Computed values

Calculations on rhombohedral Bi2As2Se3 (space group R-3m, no. 166) (start: HSE06) with G0W0@HSE06 with spin-orbit coupling yield a G0W0 class margin of 1.08 eV, an E_inv (G0W0, negative for inverted bands) of -1.19 eV and a lasting inversion energy E_inv at the G_0W_0 level of -1.08 eV.